Simulation summary

crystal & space group & method & conventional cell volume [Å³] & number of atoms in the cell \\
\hline
AgIn & C2/m & DFT-PBEsol & 80.78 & 4 \\